Calculated properties

1. Cd₂Hg₃Zn₃Se₈ (P3m1, no. 156): r2SCAN meta-GGA (remark: doubtful: the gap is so narrow that the bands may be inverted) CBM effective mass 0.04 m₀
2. Cs₄ZnCdSb₂H₂ (Pm, no. 6), under uniaxial strain of +0.5% in the [001] direction: DFT (PBEsol) CBM effective mass 0.39 m₀
3. NaTm(SO4)2 (P21/m): r2SCAN meta-GGA CBM effective mass 2.30 m₀
4. ZnMnSe₂ (P3m1, no. 156): r2SCAN meta-GGA CBM effective mass 0.21 m₀
5. CuNi(SO4)2 (P21/c): r²SCAN+U CBM effective mass 11.00 m₀
6. AgPdBr₃ (P1̄, no. 2): r²SCAN+rVV10 CBM effective mass 3.20 m₀
7. ZrTiPt₂Si₂ (P4̄m2, no. 115): DFT-LDA CBM effective mass 0.50 m₀
8. ordered PtSe₀.₂₅S₀.₇₅ (P4̄m2, no. 115): r2SCAN meta-GGA CBM effective mass 0.95 m₀
9. chalcopyrite cadmium silicon arsenide, (100)-plane biaxial strain: -2.25%, cell clamped out of plane: HSE06 hybrid DFT CBM effective mass 0.32 m₀
10. Al4P2AsSb (P3m1): DFT (PBEsol) (remark: doubtful) CBM effective mass 0.36 m₀
11. CdZn₂F₆ (C2/m, no. 12): r2SCAN meta-GGA CBM effective mass 0.48 m₀
12. PbAc₂I₂ (R3̄m, no. 166): r²SCAN+rVV10 CBM effective mass 0.41 m₀
13. GaP (gallium(III) phosphide) (P4₂/mnm, no. 136): HSE06 hybrid DFT CBM effective mass 0.27 m₀ [measured: GaP (zincblende, F-43m): electron mass 0.35 m_e (X minimum)]
14. NaPuO(PO4) (C2/c): r2SCAN meta-GGA CBM effective mass 5.00 m₀
15. CuZnF₅ (C2/c, no. 15): r2SCAN meta-GGA CBM effective mass 3.70 m₀
16. BaPdO3 (P63/mmc): DFT (PBEsol) CBM effective mass 0.97 m₀
17. Cs₃GdF₆ (I4/m, no. 87): r2SCAN meta-GGA CBM effective mass 0.53 m₀
18. CuInHfSe₂S (Cmcm, no. 63): r2SCAN meta-GGA CBM effective mass 0.55 m₀
19. cubic Hf3N4 (I-43d), -2.4% uniaxial strain along [111]: DFT (PBEsol) CBM effective mass 0.36 m₀
20. PbAs2S4 (R-3m): r²SCAN+rVV10+SOC CBM effective mass 0.24 m₀
21. Sr₃Bi₂O₄Te₂ (R3̄m, no. 166): HSE06+D3(BJ) CBM effective mass 0.47 m₀
22. C₈H₁₂CuN₄O₆V₂ (P2₁/c, no. 14): r²SCAN+rVV10 CBM effective mass 15.00 m₀
23. Sn3SSe5 (P3m1): rVV10 (remark: doubtful: the gap is so narrow that the bands may be inverted) CBM effective mass 0.27 m₀
24. CsKHfO₃ (Cmcm, no. 63): r2SCAN meta-GGA CBM effective mass 0.46 m₀